First-principles data

At the r2SCAN level, Ca4NiGa in C2/c, monoclinic shows a field gradient Vzz (Ni) of 2.13 ×10²¹ V/m², a field gradient's asymmetry (Ni) of 0.55, a quadrupole coupling size (Ni) of 8.35 MHz, a highest NQR line (Ni) of 4.38 MHz, a field gradient Vzz (Ga) of 6.58 ×10²¹ V/m² and a field gradient's asymmetry (Ga) of 0.18.
At the r2SCAN level, Ca2Cu3Ga in P63/mmc (remark: metallic, and in good metals electrons carry most of the heat) shows a bulk over shear modulus of 1.94, a longitudinal sound speed of 4.71 km/s, a transverse sound speed of 2.60 km/s, a mean sound speed of 2.90 km/s, a Debye temperature of 331 K and a minimum lattice thermal conductivity of 0.81 W/(m K).